When LuHf$_2$ZrN$_5$ (Cm, #8) is calculated with r2SCAN, the density is 9.02 g cm⁻³, the energy relative to competing phases is 61 meV/atom and the atomisation energy per atom is 7.05 eV per atom.
We ran r2SCAN on Sr$_2$SnSiGe (Pm, #6) and found that its density is 4.713 g cm⁻³, its ⟨d$_{NN}$⟩ is 2.843 angstrom, its mean Ge–neighbor distance (2 nearest neighbors) is 2.439 angstrom and its mean Si–neighbor distance (2 nearest neighbors) is 2.439 angstrom.